MgCd2Sb6 in F222, temperature: 600, bands: hse06, carriers: electrons, doping: 19 | r2SCAN's bands fitted to HSE06's (with spin-orbit coupling) | band gap of the bands used, in HSE06 with spin-orbit coupling: 0.49 eV
RaTaNbSe4 in Pbcm, temperature: 600, bands: hse06, carriers: holes, doping: 19 | r2SCAN's bands fitted to HSE06's (with spin-orbit coupling) | band gap of the bands used, in HSE06 with spin-orbit coupling: 0.78 eV
Ge2 S1 Se1 in P-1 | r2SCAN's bands fitted to HSE06's (with spin-orbit coupling) | band gap of the bands used, in HSE06 with spin-orbit coupling: 1.52 eV
As1 Be1 P1 Si1 in Cc | r2SCAN's bands fitted to HSE06's (with spin-orbit coupling) | band gap of the bands used, in HSE06 with spin-orbit coupling: 1.64 eV
CsCuO in Cmcm, temperature: 300, bands: hse06, carriers: holes, doping: 19 | r2SCAN's bands fitted to HSE06's (with spin-orbit coupling) | band gap of the bands used, in HSE06 with spin-orbit coupling: 2.25 eV
Al2 Au1 Cu1 Te4 in I-4, temperature: 600, bands: hse06, carriers: electrons, doping: 19 | r2SCAN's bands fitted to HSE06's (with spin-orbit coupling) | band gap of the bands used, in HSE06 with spin-orbit coupling: 1.56 eV
Li3Zr3TiNi4In3Pb in Cm, temperature: 300, bands: hse06, carriers: holes, doping: 19 | r2SCAN's bands fitted to HSE06's (with spin-orbit coupling) | band gap of the bands used, in HSE06 with spin-orbit coupling: 0.65 eV
Mg2 S1 Se2 Zn1 in Cmc2<sub>1</sub> | r2SCAN's bands fitted to HSE06's (with spin-orbit coupling) | band gap of the bands used, in HSE06 with spin-orbit coupling: 3.50 eV
Ga1 Lu1 O4 Zn1 in P2/m, temperature: 600, bands: hse06, carriers: holes, doping: 19 | r2SCAN's bands fitted to HSE06's (with spin-orbit coupling) | band gap of the bands used, in HSE06 with spin-orbit coupling: 3.86 eV
Cu3Ga3Te4Se2 in C2 | r2SCAN's bands fitted to HSE06's (with spin-orbit coupling) | band gap of the bands used, in HSE06 with spin-orbit coupling: 1.12 eV
Nb8 O14 Ra1 in Pbam | r2SCAN's bands fitted to HSE06's (with spin-orbit coupling) | band gap of the bands used, in HSE06 with spin-orbit coupling: 0.86 eV
SrCd2Sb2 in P-3m1, temperature: 600, bands: hse06, carriers: holes, doping: 19 | r2SCAN's bands fitted to HSE06's (with spin-orbit coupling) | band gap of the bands used, in HSE06 with spin-orbit coupling: 0.40 eV
Br5 Ca4 P1 in C2/m, temperature: 300, bands: hse06, carriers: electrons, doping: 19 | r2SCAN's bands fitted to HSE06's (with spin-orbit coupling) | band gap of the bands used, in HSE06 with spin-orbit coupling: 2.94 eV